Ta₂Mo₄C₃N₃ [Cm] by r2SCAN meta-GGA -> unit cell volume 246.7 Å³, number of formula units Z 2
FeNiSi [Pnma] by DFT (PBEsol) -> unit cell volume 129.6 Å³, number of atoms in the cell 12, volume per atom 10.80 Å³
MnIrO₄ [Cmmm] by r2SCAN+rVV10 -> unit cell volume (12 atoms) 119.6 Å³, volume per atom 9.970 Å³
ordered Sr₀.₂₅Ca₀.₇₅Ge [Cm] by PET-OMAD-S (machine-learned potential) -> unit cell volume (16 atoms) 400.2 Å³, volume per atom 25.01 Å³
NiCr₂S₂Cl₄ [P-1] by r2SCAN meta-GGA -> unit cell volume 189.3 Å³, number of formula units Z 1
UWN₄ [P4/mmm] by OFR2 -> unit cell volume (Z = 1) 65.31 Å³
Sr₂Cr₃MnO₈ [P2₁] by PBE+U -> unit cell volume 400.4 Å³, number of atoms in the cell 28
Rh [Fm-3m] by PBE+SOC -> unit cell volume (4 atoms) 56.48 Å³
Ca₂La₄Pd₅Pt [I4/mmm] by r2SCAN meta-GGA -> unit cell volume (24 atoms) 569.7 Å³, volume per atom 23.74 Å³
YMg₂Ni [Cmcm] by r2SCAN meta-GGA -> unit cell volume 346.6 Å³, number of formula units Z 4
ZrRuRh₂B [P4/mmm] by r2SCAN meta-GGA -> unit cell volume 69.18 Å³, number of formula units Z 1
Hf2VCN2 [Cm] by PET-OMat-S (machine-learned potential) -> unit cell volume (Z = 2) 135.0 Å³, volume per atom 11.25 Å³